DFT results

Formula	Space group	Functional	Remark	Result
iridium aluminum silicide IrAl₆Si₂	P6̄2m, hexagonal	PET-OMat-S (machine-learned potential)	-	volume of the unit cell (Z = 1) 145.8 Å³; volume per atom 16.20 Å³
NiRhTeO6	P42nm	r2SCAN+U	-	volume of the unit cell (18 atoms) 192.2 Å³; volume per atom 10.68 Å³
Bi₄Ti₃O₁₂ (bismuth titanate)	Cc, monoclinic	r2SCAN meta-GGA	-	volume of the unit cell 977.4 Å³; number of atoms in the cell 76
HfRhPt	P63/mmc	vdW-DF-cx	-	volume of the unit cell 96.27 Å³; number of formula units Z 2
Y4Pt3Sn	Pmm2	r2SCAN meta-GGA	-	volume of the unit cell (8 atoms) 187.5 Å³
In₅Ga₂PAs₆	R3m, rhombohedral	DFT (PBEsol)	-	volume of the unit cell (hexagonal axes) 1102 Å³; number of formula units Z 3; volume per atom 26.25 Å³
Pt3Pd3Ag3In2Ga	Cmm2	DFT (PBEsol)	-	volume of the unit cell (Z = 2) 382.1 Å³; volume per atom 15.92 Å³
WReS₂Te₂	P6̄m2, hexagonal	PBE+D3(BJ)	-	volume of the unit cell 119.5 Å³; number of atoms in the cell 6
Ca2Ni3Ga	P63/mmc	r2SCAN meta-GGA	-	volume of the unit cell 192.7 Å³; number of formula units Z 2
Cs2TlPO4	Imm2	SCAN	-	volume of the unit cell 338.8 Å³; number of formula units Z 2
tantalum vanadium germanide TaVGe	P4/nmm, tetragonal	r2SCAN meta-GGA	-	volume of the unit cell 90.90 Å³; number of formula units Z 2
SnSb2Se2Te2	R-3m	r2SCAN meta-GGA	-	volume of the unit cell (hexagonal axes) 601.0 Å³; number of atoms in the cell 21
yttrium nickel gold germanide Y₂Ni₃AuGe₄	P4̄m2, tetragonal	r2SCAN meta-GGA	-	volume of the unit cell 166.1 Å³; number of atoms in the cell 10
copper gold germanide Cu₆Au₃Ge	P2₁/m, monoclinic	r2SCAN meta-GGA	-	volume of the unit cell (Z = 2) 275.8 Å³
B₅N₄As	I4̄m2, tetragonal	SevenNet-l3i5 (machine-learned potential)	doubtful: it relaxed to a cell whose proportions differ from the given one's by over 8%	volume of the unit cell (Z = 2) 142.5 Å³
ZrTiN2	P4/mmm	r2SCAN meta-GGA	-	volume of the unit cell 43.81 Å³; number of formula units Z 1; volume per atom 10.95 Å³
chalcopyrite CuTlSe₂	-	PBEsol+U	-	volume of the unit cell 404.1 Å³; number of atoms in the cell 16
chromium germanide Cr₅Ge₃	I4/mcm, tetragonal	r2SCAN+D4	-	volume of the unit cell (32 atoms) 477.4 Å³
calcium magnesium selenide CaMgSe₂	P4/mmm, tetragonal	PET-OMAD-S+D3(BJ) (machine-learned potential)	-	volume of the unit cell 87.91 Å³; number of atoms in the cell 4; volume per atom 21.98 Å³
ZrPtGa₅ intermetallic	P4/mmm, tetragonal	PET-OMat-S (machine-learned potential)	-	volume of the unit cell (Z = 1) 125.1 Å³
Ca₂Ni₆Cu₃Ag intermetallic	Imm2, orthorhombic	r2SCAN meta-GGA	-	volume of the unit cell (Z = 2) 344.4 Å³; volume per atom 14.35 Å³
D022 tantalum trialuminide	-	PET-OMAD-S (machine-learned potential)	-	volume of the unit cell 124.6 Å³; number of atoms in the cell 8
BaCa2AlO4F	I4/mcm	DFT (PBEsol)	-	volume of the unit cell (Z = 4) 474.0 Å³; volume per atom 13.17 Å³
Li6VCl8	Fm-3m	PET-OMat-S (machine-learned potential)	-	volume of the unit cell 1099 Å³; number of formula units Z 4; volume per atom 18.32 Å³